Calculated properties

ZrFeSi [Pnma] by r2SCAN => relative change in cell parameter a (%) for a relative volume change of 1% 0.30, Δb/b (%) per 1% ΔV/V 0.33, % change in c per 1% change in cell volume 0.36
Ho2OSeF2 [P63/m] by r2SCAN => relative change in cell parameter a (%) for a relative volume change of 1% 0.38, % change in c per 1% change in cell volume 0.23